Calculated properties

According to r²SCAN, Ba4AsI5 (space group No. 12) has a r2SCAN gap without the coupling of 1.89 eV.
According to r²SCAN, RbRuAsO6 (space group No. 149) has a r2SCAN gap without the coupling of 0.46 eV.